DFT results

Compound & Space group & Method & Remark & Net moment [μB/formula unit] \\
\hline
Li2MgSb & F-43m & r²SCAN & the magnetic order is undecided & 0.7 \\
Cu$_6$Ti$_3$W$_5$ & P4mm & GGA-PBE & - & 0.41 \\
HfO$_{48}$Si$_{16}$W$_7$ & C2 & r2SCAN+U & the magnetic order is undecided & 14.00 \\
MnN$_3$Ni$_8$Zn$_3$ & Pmma & r²SCAN & - & 0.00 \\
B$_2$Sb$_6$Ti$_9$V & P312 & GGA-PBEsol & - & 0.00 \\
B$_5$GaNb$_3$ & P-62m & r²SCAN & - & 0.00 \\
Mn$_2$NiO$_{16}$PtS$_4$ & C2/m & LDA+U & another spin order may be lower & 10.00 \\
AuEu$_2$Ge$_3$ & Fmmm & r²SCAN & - & 14.00 \\
erbium dialuminide (ErAl$_2$) & P6/mmm & r²SCAN & other calculations of this phase find no net moment & 2.81 \\
PdPtV & Imm2 & r²SCAN & - & 0.00 \\
Ir$_8$La$_{16}$MgNi$_7$O$_{48}$ & P-1 & r2SCAN+U & the magnetic order is undecided & 4.0 \\
Ba$_2$Bi$_2$O$_5$ & Pnnm & r2SCAN+U & - & 0.00 \\
Th$_2$YCeSe$_4$ & P2/m, no. 10 & r2SCAN+rVV10 & - & 0.00 \\
CuO$_7$P$_2$Zn & C2/c & AK13 & another spin order may be lower & 1.00 \\
AuBaP & P6$_3$/mmc & r2SCAN+rVV10 & - & 0.00 \\
Co$_6$Pb$_2$SnZn$_3$ & Immm & GGA-PBEsol & another spin order may be lower & 1.63 \\
CuGa$_8$Sc$_2$ & P4/mmm & r²SCAN & - & 0.00 \\
Ho2Ni3B6 & Cmmm & r²SCAN & 4f moments left out; the magnetic order is undecided & 0.54 \\
Ni$_7$Zr & P-6m2 & r²SCAN & another spin order may be lower & 2.19 \\
N$_2$OZr$_2$ & C2/m & r²SCAN & - & 0.00 \\
tetragonal pentamolybdenum trisilicide & I4/mcm & HSE & - & 0.39 \\
wurtzite-derived Mg$_2$N$_3$P & - & r²SCAN & - & 0.00 \\
sarcopside-type nickel phosphate & P2$_1$/c & r2SCAN+U+rVV10 & the magnetic order is undecided & 2.00 \\
BrC$_2$CsN$_2$Ni & I4/mmm & optPBE-vdW & other calculations of this phase find no net moment & 1.00 \\